Bi3SbS3Te3 (R3m), -1% uniaxial strain along [1-100]
functional: PBE+D3(BJ)
theoretical lowest direct bandgap: 0.506 eV

CsCl-type cesium iodide
functional: GW (G₀W₀@PBE)
theoretical lowest direct bandgap: 5.854 eV
measured: band gap = 6.1 eV (CsCl type, mostly low-temperature values)